Ga2SeS2 (Imm2, #44), for T = 600 K by DFT-r2SCAN → median group velocity of heat-carrying phonons along the direction of lowest thermal conductivity 1.7 km/s, median relaxation time of heat-carrying phonons along the lowest-κ direction 21 ps